Compound; Space group; System; Functional; Remark; Result; lab value
(110)-oriented BeZnS₂ surface; No. 33; top layer ZnS, then ZnS, from the bulk band edges; DFT-HSE06; -; surface electron affinity 2.07 eV; -
Ru₆Ba₁₀O₃₁; No. 157; temperature: 300; Boltzmann equation in r2SCAN; without scattering by spins; "mean lattice thermal conductivity at 300 K by the Boltzmann equation in r2SCAN 1.03 W/(m K); lattice thermal conductivity in its worst direction at 300 K by the Boltzmann equation in r2SCAN 1.03 W/(m K); ratio of the best direction's lattice thermal conductivity to the worst's at 300 K by the Boltzmann equation in r2SCAN 1.00"; -
CrCoN₂; No. 160; -; DFT-r2SCAN; -; "log moment slope with log volume 1.38; hydrostatic bulk modulus 190 GPa"; -
BaMoO4; Pnma; -; DFT-HSE06; -; "theoretical least direct gap 5.89 eV; theoretical band gap with spin-orbit coupling 5.89 eV"; BaMoO4 (scheelite, I41/a): optical gap 4.5 eV (powder, ball-milled 5 h at 500 rpm, crystallite size 24 nm, UV-Vis absorption)
AuRh₂Ba₆; No. 162; -; DFT-r2SCAN; -; "electrons per atom (filled shells, Ba 5p) 6.0; band centre from the Fermi level (filled shells, Ba 5p) -14.02 eV; electrons per atom (filled shells, Rh 4d) 9.1; band centre from the Fermi level (filled shells, Rh 4d) -1.66 eV; electrons per atom (filled shells, Au 5d) 9.9; band centre from the Fermi level (filled shells, Au 5d) -4.54 eV"; -
AlSbSe3; Cmc21; -; r2SCAN+rVV10; -; electron effective mass 0.97 m_e; -
In₄NAs₂Sb; No. 160; -; DFT-PBEsol; -; lowest optical phonon at the zone centre (negative if imaginary) 28.04 cm⁻¹; -
CaK₂P₄O₁₂; No. 82; -; DFT-r2SCAN; -; "mean Bader charge (K) 0.89 e; mean Bader charge (Ca) 1.70 e; mean Bader charge (P) 3.85 e; mean Bader charge (O) -1.57 e"; -
Sn3WO6; C2/c; gap: HSE06, wavelength: 405, thickness: 500; r2SCAN with spin-orbit coupling, by independent particles and with the shift to HSE06's gap, at long wavelengths; -; "long-wave refractive index by independent particles with spin-orbit coupling 2.37; long-wave birefringence by independent particles with spin-orbit coupling 0.099"; -
Th4AmO10; I4/mmm; -; DFT-r2SCAN; -; formation energy -3.95 eV/atom; -
Gd; No. 67; 155Gd Mössbauer effect; DFT-r2SCAN; -; "isomer shift against a source in SmPd3 (Gd) 0.07 mm/s; quadrupole coupling (Gd) 2.42 mm/s; field gradient Vzz (Gd) 5.49 ×10²¹ V/m²; field gradient's asymmetry (Gd) 0.83"; -
Sn₂Ir₃Sc₂; No. 160; Sn_Ir⁰ defect (site 2 of 3), 28-atom cell; MS2; -; density of states within about 0.4 eV of the Fermi level 0.296 states/eV per atom; -
GaY₅Si₂; No. 140; -; DFT-r2SCAN; -; bulk modulus 64 GPa; -
GeTeS; No. 14; -; r2SCAN+rVV10; -; theoretical least direct gap 1.31 eV; -
Cs₂GeVF₆; No. 225; -; DFT-HSE06; -; sizes of the largest moments within atomic spheres (V) 2.31 μB; -
Zr2InGa; P4/mmm; -; DFT-r2SCAN; metallic, and in good metals electrons carry most of the heat; "bulk over shear modulus 1.93; longitudinal sound speed 4.89 km/s; transverse sound speed 2.71 km/s; mean sound speed 3.02 km/s; Debye temperature 329 K; minimum lattice thermal conductivity 0.77 W/(m K)"; -